First-principles data

formula, space group, theory, result
PdLa₈Ba₃F₃₂, P1, PBE0, conventional cell volume (Z = 1) 653.0 Å³
LaRu2Ga2C, P4/mmm, DFT (r2SCAN), conventional cell volume 96.78 Å³; number of atoms in the cell 6; volume per atom 16.13 Å³
BaMgGa2Si, Imm2, DFT (r2SCAN), conventional cell volume (Z = 2) 230.1 Å³; volume per atom 23.01 Å³
Y₄AsP₂, Cmcm, DFT (r2SCAN), conventional cell volume 690.2 Å³; number of formula units Z 4; volume per atom 24.65 Å³
GeSiF₈, Amm2, r2SCAN+D4, conventional cell volume 298.8 Å³; number of formula units Z 2
Ti2Rh2Co3Ni, Fmmm, DFT (r2SCAN), conventional cell volume 388.7 Å³; number of atoms in the cell 32; volume per atom 12.15 Å³
WLa₂O₆, Pmn2₁, DFT (r2SCAN), conventional cell volume (54 atoms) 814.9 Å³; volume per atom 15.09 Å³
Au₂TlRbSe₂, Amm2, r2SCAN+rVV10, conventional cell volume 356.6 Å³; number of atoms in the cell 12; volume per atom 29.72 Å³
blue gold (In₂Au), -, SCAN, conventional cell volume (Z = 4) 272.7 Å³
HgCd2Br6, C2/m, r2SCAN+rVV10, conventional cell volume 522.4 Å³; number of atoms in the cell 18
Ag₄AuPd₃Sc₄, Imm2, HSEsol, conventional cell volume (24 atoms) 417.8 Å³; volume per atom 17.41 Å³
Pb2BiTaO6, P4/mmm, MACE-MPA-0 (machine-learned potential), conventional cell volume (Z = 1) 156.3 Å³
Bi₆Se₄S₂Te₃, Cm, HSE06+D3, conventional cell volume (30 atoms) 911.7 Å³
In2Ga3N5, R3m, DFT (PBE), conventional cell volume (hexagonal axes) 404.1 Å³; number of atoms in the cell 30
Sb₂STe₂, Pm, MACE-MPA-0+D3(BJ) (machine-learned potential), conventional cell volume 291.4 Å³; number of atoms in the cell 10; volume per atom 29.14 Å³
AlB2-type MgB2, P6/mmm, TM, conventional cell volume 28.04 Å³; number of formula units Z 1
SnMgK₂O₄, Pc, hybrid DFT (HSE06), conventional cell volume (Z = 2) 281.4 Å³; volume per atom 17.59 Å³
SrSb₂S₄, Cmcm, r2SCAN+rVV10, conventional cell volume (28 atoms) 687.1 Å³
CdHg₂MgS₄, I4̄2m, r2SCAN+rVV10, conventional cell volume 393.8 Å³; number of formula units Z 2; volume per atom 24.61 Å³
bismuth oxytelluride, I4/mmm, LAK, conventional cell volume (10 atoms) 214.5 Å³; volume per atom 21.45 Å³
BaSrLaAlO5, Pnma, hybrid DFT (HSE06), conventional cell volume (Z = 4) 549.0 Å³
MgHg2S3, Cc, DFT (r2SCAN), conventional cell volume (Z = 4) 596.5 Å³
WPt2, Immm, PET-MAD-S 1.6 (machine-learned potential), conventional cell volume (Z = 2) 91.17 Å³
Ru₂LaGeP, I4mm, DFT (r2SCAN), conventional cell volume 179.3 Å³; number of atoms in the cell 10; volume per atom 17.93 Å³